| formula | symmetry | functional | volume of the conventional unit cell (Z = 4) [Å³] |
|---|---|---|---|
| molybdenum phosphide MoP | I4<sub>1</sub>md | TPSS | 115.6 |